First-principles data

Within r²SCAN, Rh₂FeMg (space group P4/mmm, tetragonal) is found to have a zz component of the Mg electric-field-gradient tensor in its principal axis system of 0.08 ×10²¹ V/m², a (V_xx − V_yy)/V_zz at the Mg site of 0.00, a Mg quadrupolar coupling constant C_Q (absolute value) of 0.382 MHz, a frequency of the uppermost Mg NQR line of 0.115 MHz, a zz component of the Fe electric-field-gradient tensor in its principal axis system of 0.82 ×10²¹ V/m² and a (V_xx − V_yy)/V_zz at the Fe site of 0.00. ScAgSrTe₂Se (space group Cmcm, orthorhombic) was studied in r2SCAN+rVV10 shifted to the HSE06 gap, where its refractive index in the long-wavelength limit equals 2.93, its electronic contribution to the dielectric constant equals 8.58, its real refractive index (589 nm) equals 3.39, its long-wavelength birefringence equals 0.123, its birefringence Δn at 589 nm equals 0.064 and its direct absorption onset at α = 1 μm⁻¹ equals 1.63 eV. Within r²SCAN, Ga₂AgSc₆ (space group P4₂/mnm, tetragonal) is found to have an average atomic basin volume of scandium from Bader analysis of 15.7 Å^3, an average atomic basin volume of silver from Bader analysis of 28.1 Å^3 and an average atomic basin volume of gallium from Bader analysis of 32.9 Å^3. The (110) surface of Ga₅PtRh₄ (space group P4/mmm, tetragonal) (slab thickness = 8.3 Å) was studied in r2SCAN+SOC, where its work function Φ equals 4.82 eV. Within r2SCAN+rVV10, the (110) surface of CdPo (cadmium polonide) (space group F4̄3m, cubic) is found to have a surface formation energy of 0.31 J/m^2. Within r²SCAN, Al₄Pd₂Rh (space group Cmmm, orthorhombic) is found to have a shortest Pd–Al bond length of 2.58 Å and a shortest Rh–Al bond length of 2.59 Å. PtTi₂C (space group R3̄m, rhombohedral) was studied in r²SCAN, where its ρλ along the worst axis equals 37.0 ×10⁻¹⁶ Ω m². Within r2SCAN+D3(BJ), VNO₂F₆ (space group Cmmm, orthorhombic) (at 1 GPa) is found to have a mean atomic volume of 11.7 A^3/atom. Cd2Ru(CN)6 (space group P-31m) was studied in r²SCAN, where its elastic stiffness constant C11 equals 82.5 GPa, its elastic stiffness constant C12 equals 48.5 GPa, its elastic stiffness constant C13 equals 57.8 GPa, its elastic stiffness constant C33 equals 91.6 GPa, its elastic stiffness constant C44 equals 34.9 GPa and its elastic stiffness constant C15 equals -7.0 GPa. CuAl2-type In₂Cu was studied in PBEsol, where its ΔH_f equals -0.02 eV atom⁻¹. CuRh₅Fe₄ (space group P4/mmm, tetragonal) was studied in r²SCAN, where its shortest Fe–Rh bond length equals 2.52 Å and its shortest Rh–Cu bond length equals 2.58 Å. The point defect Fe_In in zincblende indium monophosphide (growth conditions giving the lowest defect formation energy) was studied in r2SCAN+rVV10 with HSE06 band edges, where its E_f(q = +1, E_F = E_VBM) equals 2.27 eV, its E_f(q = 0, E_F = E_VBM) equals 1.63 eV, its E_f(q = -1, E_F = E_VBM) equals 2.55 eV and its E_f(q = -2, E_F = E_VBM) equals 4.38 eV.